First-principles data

Zr-V-Al compound ZrVAl in Imma, No. 74, (001) face, top layer half a layer of V, then Zr by r2SCAN meta-GGA => workfunction 3.8 eV
Hg3CdS4 in I-42m, F on S's site by r2SCAN+rVV10 with HSE06 band edges => transition level ε(0/+) measured from the VBM 0.82 eV, transition level ε(0/+) measured down from the CBM 0.00 eV
Y-Sc-Ni compound YSc2Ni in Immm, No. 71 by r2SCAN meta-GGA => small-sphere absorption in water over the 400–700 nm range 21 μm²/μm³, small-sphere absorption in water over the 700–1350 nm range 8.1 μm²/μm³
Sn2TiSe6 in C2/m by LDA (VWN) => DOS within ~0.2 eV of EF 0.395 states/eV per atom
lithium sulfide LiS in P63/mmc, No. 194, biaxially strained by +4.5% in the (0001) plane by MS-PBEl => average volume per atom 18 Å³ per atom
amorphous La2O3, In on La's site, mean over sites by HSE06 hybrid DFT (remark: this method failed its lab check; a learned potential made the glass) => transition level ε(0/+) measured from the VBM 0.60 eV, transition level ε(0/+) measured down from the CBM 4.12 eV, transition level ε(-/0) measured from the VBM 3.54 eV, transition level ε(-/0) measured down from the CBM 1.19 eV, transition level ε(2-/-) measured from the VBM 2.93 eV, transition level ε(2-/-) measured down from the CBM 1.79 eV
CoCuO2 delafossite, 600 K by r2SCAN+U => lattice contribution to the thermal conductivity parallel to a 47 W m⁻¹ K⁻¹, lattice thermal conductivity along the b axis 47 W m⁻¹ K⁻¹, lattice part of the thermal conductivity along c 50 W m⁻¹ K⁻¹
Sr5Se4Te in I4/m by SOGGA => bulk modulus K 43 GPa
Ba4Te3Se in Cmmm, electrons by HSE06 with spin–orbit coupling => thermopower at 300 K for a doping level of 1e+18 cm⁻³ -487 uV/K, thermopower at 300 K for a doping level of 1e+19 cm⁻³ -291 uV/K, thermopower at 300 K for a doping level of 1e+20 cm⁻³ -119 uV/K, thermopower at 300 K for a doping level of 1e+21 cm⁻³ -31 uV/K
MgCdS2 in P-4m2 by r2SCAN meta-GGA => distance to the convex hull 19 meV atom⁻¹, cohesive energy Ec 3.40 eV/atom, mass density 3.47 g cm⁻³
B2 IrZr by r2SCANh => unit-cell edge length a 3.292 Å [measured: a = 3.318 Å (B2)]
cubic HfO2(110)/ZnGeN2(010) junction by r2SCAN+rVV10 => ideal work of separation (W_sep) 1.64 J/m², minimum distance across the interface d_min 1.73 Å, interface dipole -1.85 eV
sodium nickel oxide Na2NiO2 in Cmc21, No. 36 by r2SCAN+U => dE_g/dP 18.3 meV/GPa, calculated volume deformation potential of the band gap aV -1.46 eV, calculated V(∂Eg^dir/∂V) -1.52 eV, B 79.4 GPa
Cd8S3Se5 in R3m, No. 160 by PET-OMat-S+D3(BJ) (machine-learned potential) => ΔHf -0.6 eV/atom
Cu3AsSe4 in P-43m by DFT-LDA => min. optical phonon freq. at Γ (imag. as negative) 60.28 cm-1
strontium copper zirconium sulfide Sr2CuZrS5 in Cmc21, No. 36 by r2SCAN meta-GGA => N(EF) 0.35 per eV per atom